First-principles data

* orthorhombic CdAmTiSbO7 [Imma], 121Sb nuclear gamma resonance (NGR) spectrum: DFT (r2SCAN) antimony isomer shift referenced to InSb 8.31 mm/s, antimony nuclear quadrupole coupling e²Qq -3.10 mm/s, Sb-site Vzz 7.08 ×10²¹ V/m², ηQ(Sb) 0.46
* film of tetragonal AlInP2(112) [zincblende (110)] on cubic zinc gallate (110): r²SCAN+rVV10 interfacial work of separation 1.53 J/m^2, shortest interfacial contact distance 1.81 angstrom, interface dipole barrier 0.01 eV
* orthorhombic ScCo2Al10 [Cmcm]: DFT (r2SCAN) mean Bader atomic volume of scandium 12.1 Å3, mean Bader atomic volume of cobalt 28.2 Å3, mean Bader atomic volume of aluminum 12.4 Å3
* tetragonal GaBP2 [P-4m2]: TASK hole effective mass (harmonic mean over directions) 0.231 m_e